* BaRh2IrGa4 (space group R-3m): r²SCAN average interband ε₂ between 800 and 2500 nm 27
* Sn₂Al₃NiY₃ (space group P6̄2m): r²SCAN average interband ε₂ between 800 and 2500 nm 18